DFT results

[r²SCAN] orthorhombic CoMoRh2 [Cmcm]: nearest neighbours (Mo–Rh) = 2.59 Å, nearest neighbours (Co–Rh) = 2.62 Å
[r²SCAN] rhombohedral AgCuPt2 [R3m]: interband ε2 (3 eV) = 10, interband ε2 (5 eV) = 5.3
[r²SCAN] tetragonal CdMg2S4Zn [I-42m], self-trapped electron polaron (remark: no self-trapped carrier was found): trapping energy = 0.00 eV
[HSE06 + SOC] tetragonal Ca4F10Mg [I4/m], p-type transport: Seebeck coefficient at 300 K (doping 1e+18 per cm³) = 741 μV/K, Seebeck coefficient at 300 K (doping 1e+19 per cm³) = 543 μV/K, Seebeck coefficient at 300 K (doping 1e+20 per cm³) = 346 μV/K, Seebeck coefficient at 300 K (doping 1e+21 per cm³) = 161 μV/K
[r2SCAN+rVV10] antifluorite Cl6K2Pt: gap slope with pressure = -87.3 meV/GPa, calculated gap slope with log volume = 1.90 eV, calculated least direct gap slope with log volume = 1.90 eV, hydrostatic bulk modulus = 21.7 GPa
[G0W0 from r2SCAN (with r2SCAN's spin-orbit coupling added)] rhombohedral AsIn [R3m]: calculated least direct gap by G0W0 with spin-orbit coupling = 0.26 eV, calculated excess of the least direct gap over the band gap by G0W0 with spin-orbit coupling = 0.00 eV
[PBEsol+DMFT at 600 K with a fixed double counting, paramagnetic] orthorhombic Co2Cu3Y [Cmmm], double counting: fixed, bands: pbesol, kelvin: 600: paramagnet's gap by DMFT = 0.0 eV, mass enhancement by DMFT = 1.81, electronic heat capacity coefficient γ by DMFT, per formula unit = 36.6 mJ/(mol K²), paramagnet's largest lasting local moment along one axis by DMFT = 0.59 μB, largest instantaneous local moment along one axis by DMFT = 1.51 μB
[r²SCAN] tetragonal BiCu2LaO2S2 [P4mm]: electron Frohlich coupling = 1.03, electron polaron binding = 37 meV, electron polaron mass = 0.37 m_e, hole Frohlich coupling = 2.84, hole polaron binding = 104 meV
[r2SCAN+rVV10] orthorhombic AsCaMgPSr [Cmc21]: bulk modulus = 49 GPa
[r2SCAN+U] ZnCo2F6 [P-31m]: rms displacement along one axis at 298 K (Zn) = 0.081 Å, rms displacement along one axis at 298 K (Co) = 0.084 Å, rms displacement along one axis at 298 K (F) = 0.099 Å
[HSE06 + SOC] orthorhombic Al2As2Ga2O9 [Pbam], p-type transport: Seebeck coefficient at 900 K (doping 1e+18 per cm³) = 834 μV/K, Seebeck coefficient at 900 K (doping 1e+19 per cm³) = 636 μV/K, Seebeck coefficient at 900 K (doping 1e+20 per cm³) = 437 μV/K, Seebeck coefficient at 900 K (doping 1e+21 per cm³) = 236 μV/K
[r²SCAN] orthorhombic Cr2Pt8W [Immm]: calculated band gap = 0.0 eV
[r²SCAN] orthorhombic CoMn2Si [Pmmm]: permittivity at 633 nm (ε1) = 9.6, permittivity at 633 nm (ε2) = 18
[DD-RSH-CAM] orthorhombic GeS2 [Fdd2], point defect Al_Ge, 8a site at (0, 0, 0): transition level above valence band (+1/0) = 0.72 eV, transition level below conduction band (+1/0) = 3.66 eV, transition level above valence band (0/-1) = 1.26 eV, transition level below conduction band (0/-1) = 3.12 eV
[r2SCAN+rVV10] Pm-3m NiAl(110) on Pn-3m Ag2O(110) (remark: this method failed a lab check: work of separation): work of separation = 3.08 J/m²
[PBEsol+DMFT] VMnAl2 [F-43m], (110) surface, 12.4 Å film: largest lasting moment of a d shell in the paramagnet = 1.943 μB, largest instantaneous moment of a d shell = 2.689 μB, mass enhancement of the quasiparticles = 2.586